Calculated properties

- Ba (Im-3m): r2SCAN cell volume V (2 atoms) 129.8 Å³
- Sc3LaTe6 (P21/m): r²SCAN+rVV10 unit cell volume 599.2 Å³, number of formula units Z 2
- TiAgCuFr2Te4 (C222): PET-MAD-S 1.6+D3(BJ) (machine-learned potential) unit cell volume 624.5 Å³, number of atoms in the cell 18
- ordered Hg0.6Zn0.4Se (Cm): PBEsol conventional cell volume 522.6 Å³, number of atoms in the cell 20
- Hg6PAs (P-6m2): PBE cell volume 202.2 Å³, number of formula units Z 1
- Fe5VTa4 (P4/mmm): r²SCAN+rVV10 (remark: doubtful) unit cell volume 139.1 Å³, number of formula units Z 1
- zinc blende ZnS: Stillinger-Weber (force field) unit-cell volume (8 atoms) 158.0 Å³
- Cu5Mn (P2/m): SevenNet-0 (machine-learned potential) cell volume V (6 atoms) 72.22 Å³